| Compound | Symmetry | Theory | Result |
|---|---|---|---|
| cubic MnS2 | Fd-3m | rev-vdW-DF2 | volume of the unit cell (Z = 16) 837.5 Å³ |
| tetragonal Ti2W2GeSi | P4mm | MACE-MPA-0 (machine-learned potential) | volume of the unit cell 95.00 Å³; number of formula units Z 1; volume per atom 15.83 Å³ |
| rhombohedral Co4As4Te3Se | R3 | HSE06 | unit cell volume (hexagonal axes) 617.2 Å³; number of formula units Z 3; volume per atom 17.14 Å³ |
| orthorhombic Co2(TeO3)F2 | Pnma | r2SCAN+U | cell volume (Z = 4) 402.9 Å³; volume per atom 12.59 Å³ |
| rhombohedral AgInSe2 | R3m | PBEsol | volume of the conventional unit cell (hexagonal axes, Z = 3) 329.7 Å³; volume per atom 27.47 Å³ |
| rhombohedral Co8Sn | R-3 | r2SCAN | cell volume V (hexagonal axes) 324.8 Å³; number of formula units Z 3; volume per atom 12.03 Å³ |
| hexagonal Ba2AuCuAs2 | P-6m2 | PET-MAD-S 1.6 (machine-learned potential) | volume of the conventional unit cell (Z = 1) 158.5 Å³; volume per atom 26.41 Å³ |
| monoclinic As2Te3 | - | r2SCAN+D3(BJ) | unit cell volume 580.1 Å³; number of atoms in the cell 20 |